HSE06 run on Si2GeSn [Fmm2], +1% uniaxial strain along [001] finished: average volume per atom = 25.5 Å^3/atom
r²SCAN+D3(BJ)-ATM run on Ga4N3As [P3m1] finished: average volume per atom = 13.7 Å^3/atom
r2SCAN run on Cd₁₂Ca₂Tl₇Te₉F₁₇ [P-4m2] finished: average volume per atom = 24.0 Å^3/atom
MS-B86bl run on Sc2RuMg [P4/mmm], at 1.5 GPa finished: average volume per atom = 20.2 Å^3/atom